Simulation summary

Sr3WO6 (P21/c), conduction electrons by r2SCAN + SOC → Seebeck coefficient at 600 K (doping 1e+18 per cm³) -671 μV/K, Seebeck coefficient at 600 K (doping 1e+19 per cm³) -474 μV/K, Seebeck coefficient at 600 K (doping 1e+20 per cm³) -285 μV/K, Seebeck coefficient at 600 K (doping 1e+21 per cm³) -131 μV/K